Simulation summary

- Nd2Fe2O3Se2 [I4/mmm]: r2SCAN CV at 50 K 58.5 J/(mol K), CV at 100 K 120.6 J/(mol K), CV at 200 K 176.4 J/(mol K), CV at 298 K 198.9 J/(mol K), CV at 600 K 216.9 J/(mol K), CV at 1000 K 221.4 J/(mol K)
- BaErCuS3 [Cmcm]: r2SCAN entropy of lattice vibrations at 50 K 25.8 J/(mol K), entropy of lattice vibrations at 100 K 74.4 J/(mol K), entropy of lattice vibrations at 200 K 153.0 J/(mol K), entropy of lattice vibrations at 298 K 207.0 J/(mol K), entropy of lattice vibrations at 600 K 307.8 J/(mol K), entropy of lattice vibrations at 1000 K 383.4 J/(mol K)
- Zr8C4O [P-4m2]: r2SCAN CV at 50 K 44 J/(mol K), CV at 100 K 129 J/(mol K), CV at 200 K 224 J/(mol K), CV at 298 K 266 J/(mol K), CV at 600 K 307 J/(mol K), CV at 1000 K 318 J/(mol K)
- MoPd3 [Pmmn]: r2SCAN distance to the convex hull 40 meV atom⁻¹, E_coh 4.53 eV atom⁻¹, density of states at the Fermi energy 0.68 per eV per atom, bare electronic specific heat coefficient γ 6.36 mJ/(mol K²), mass density 11.63 g/cm3
- ZrPdSi [Pnma]: PBEsol softest optical mode frequency at q = 0 (negative if unstable) 110.0 cm^-1, average linear thermal expansion coefficient at room temperature 7.866 ×10⁻⁶ K⁻¹, thermodynamic Grüneisen parameter γth at room temperature 1.795, heat capacity at room temperature under constant pressure 68.40 J/(mol K), standard entropy at 298.15 K 82.26 J/(mol K)
- Bi2OS2 [Cmc21]: r2SCAN entropy of lattice vibrations at 50 K 30.0 J/(mol K), entropy of lattice vibrations at 100 K 71.0 J/(mol K), entropy of lattice vibrations at 200 K 135.0 J/(mol K), entropy of lattice vibrations at 298 K 179.0 J/(mol K), entropy of lattice vibrations at 600 K 262.5 J/(mol K), entropy of lattice vibrations at 1000 K 325.5 J/(mol K)
- BaMgAu2Al2 [P-3m1]: r2SCAN distance to the convex hull 0.0 meV atom⁻¹, E_coh 3.59 eV atom⁻¹, density of states at the Fermi energy 0.35 per eV per atom, bare electronic specific heat coefficient γ 4.98 mJ/(mol K²), mass density 7.27 g/cm3, formation energy per atom including spin-orbit coupling -0.647 eV atom⁻¹
- ZrTa2N [I4/mmm]: r²SCAN, harmonic, at constant volume molar heat capacity at constant volume at 298 K (harmonic, r²SCAN) 86.4 J/(mol K)